{"compound": "HgCl2·H2O", "space_group": "Cmc21", "method": "r²SCAN+rVV10 shifted to the HSE06 gap", "lowest photon energy with direct absorption coefficient α_dir ≥ 1 μm⁻¹ [eV]": 3.74, "computed absorption edge offset above Eg [eV]": 0.61, "lowest photon energy with direct absorption coefficient α_dir ≥ 10 μm⁻¹ [eV]": 4.52, "α at 589 nm (direct transitions only) [per μm]": 0.00, "ideal solar cell efficiency for a 0.5 μm thick absorber with direct absorption only [%]": 0.6}